Within r2SCAN, Dy4PdGa12 (space group Im-3m) is found to have an absorptive part of the interband relative permittivity at 0.5 eV of 113, an absorptive part of the interband relative permittivity at 0.75 eV of 72, an absorptive part of the interband relative permittivity at 1 eV of 55, an absorptive part of the interband relative permittivity at 1.25 eV of 47, an absorptive part of the interband relative permittivity at 1.5 eV of 36 and an absorptive part of the interband relative permittivity at 2 eV of 28.